B1WC gives trigonal N2 Ti1 Zn1 in P3m1 a unit cell volume (4 atoms) of 41.42 Å³. r²SCAN gives hexagonal LaBr3 in P63/m a unit cell volume of 254.1 Å³ and a number of formula units Z of 2. r²SCAN gives monoclinic Cu1 La2 O5 Y1 in P2_1/m a unit cell volume (Z = 4) of 619.2 Å³ and a volume per atom of 17.20 Å³. r²SCAN predicts that monoclinic Be1 Se3 Si1 in Cc has a volume of the unit cell (Z = 4) of 439.6 Å³. WC predicts that monoclinic Li4 O6 Sn1 Ti1 in C2/m has a cell volume (Z = 2) of 240.8 Å³ and a volume per atom of 10.03 Å³. optB88-vdW gives rhombohedral Co1 Fe1 Si4 in R-3m a unit cell volume (hexagonal axes) of 234.4 Å³ and a number of atoms in the cell of 18. r²SCAN predicts that AlB2-type YB2 in P6/mmm has a unit cell volume of 36.43 Å³ and a number of atoms in the cell of 3. r²SCAN+rVV10 predicts that tetragonal Te1 Tl1 in I4/mcm has a cell volume V of 1043 Å³ and a number of atoms in the cell of 32.